{"compound": "Ba5CmO6", "space_group": "C2/m", "method": "HSE06", "computed bandgap [eV]": 0.00}
{"compound": "Mn5Co3", "space_group": "P4/mmm", "system": "(104) surface", "method": "r²SCAN", "specific surface energy [J/m^2]": 2.22}
{"compound": "CeLaO2Cl2", "space_group": "P4mm", "method": "r2SCAN+U", "ab-plane hole mass [m0]": 22}
{"compound": "ordered Ni2Ga0.5Al0.5", "space_group": "C2/m", "method": "r²SCAN", "PDOS(EF) of nickel 3d orbitals per eV per atom of Ni": 0.62, "PDOS(EF) of gallium 4s orbitals per eV per atom of Ga": 0.048, "PDOS(EF) of gallium 4p orbitals per eV per atom of Ga": 0.22, "PDOS(EF) of aluminum 3p orbitals per eV per atom of Al": 0.21}